| Crystal | Symmetry | Functional | Room-temperature resistivity [μΩ·cm] |
|---|---|---|---|
| Cu2P | #225 | r2SCAN | 7.4 |
| PdAg2Mg6 | #164 | PBEsol | 5.7 |